First-principles data

Crystal & Space group & Theory & Remark & Result \\
\hline
CaSc$_2$Zr$_6$C$_4$O$_8$ & #164 & DFT-r2SCAN & - & heat of formation -2.49 eV per atom \\
CsV(PO$_4$)$_2$ & #12 & DFT-r2SCAN & - & calculated minimum direct band gap 1.35 eV \\
C$_{20}$H$_{20}$Br$_4$O$_8$ & #2 & r2SCAN+rVV10 shifted to the HSE06 gap & - & calculated offset of the absorption onset above the band gap 0.00 eV; direct optical absorption onset E$_{onset}$ at 10 μm⁻¹ 2.25 eV; 589 nm absorption coefficient due to k-conserving transitions 0.00 per μm; theoretical maximum power conversion efficiency of a 0.5 μm thick solar cell from direct absorption 13.5 % \\
TiNi5P & P4/mmm & DFT-r2SCAN & metallic, and in good metals electrons carry most of the heat & B/G 2.61; v$_l$ 6.39 km s⁻¹; S-wave velocity V$_S$ 3.22 km s⁻¹; mean sound velocity v$_m$ 3.61 km s⁻¹; Debye temperature (Θ$_D$) 475 K; minimal lattice thermal conductivity (k$_{min}$) 1.4 W/(m K) \\